{"formula": "Ge1 Mg1 O6 Y2", "sg": "#14", "case": "spin polarisation off", "xc": "PBE", "density [g/cm3]": 5.42, "atomization energy per atom [eV atom⁻¹]": 6.03}
{"formula": "Cl3 Rb1 V1", "sg": "#194", "xc": "PBE+U", "density [g/cm3]": 2.90}
{"formula": "KHF2", "sg": "Cmc21", "xc": "r²SCAN", "density [g/cm3]": 2.41, "energy relative to the most stable decomposition products [meV/atom]": 12, "atomization energy per atom [eV atom⁻¹]": 3.65, "measured": "KHF2 (tetragonal, I4/mcm): density 2.37 g/cm³ (298 K)"}
{"formula": "H2 Mn3 Re1", "sg": "#164", "xc": "PBE", "density [g/cm3]": 11.51, "energy relative to the most stable decomposition products [meV/atom]": 27, "atomization energy per atom [eV atom⁻¹]": 4.02, "DOS at the Fermi level [per eV per atom]": 0.74}